CrCuSe$_2$ [R3m] by PBEsol (remark: other calculations of this phase find no net moment) => total spin moment 3.00 μB/formula unit
K$_6$O$_3$F [P2$_1$/m] by r2SCAN => total magnetic moment 1.0 μB per formula unit
Cu$_3$LiS$_8$ [R$\bar{3}$] by r2SCAN => magnetic moment per formula unit 0.00 μB
garnet-type Y$_2$Sr$_3$Ge$_3$O$_{12}$ by r2SCAN => magnetic moment 0.00 μB/formula unit
ScTaC2 [P4/mmm] by r2SCAN => magnetic moment 0.00 μB/formula unit
InZr$_3$N [Cmcm] by r2SCAN => magnetic moment per formula unit 0.00 μB
BiF$_3$ [Fm$\bar{3}$m] by r2SCAN => total spin moment 0.00 μB per formula unit
PdEuSi [I4$_1$md] by r2SCAN => magnetic moment per formula unit 0.00 μB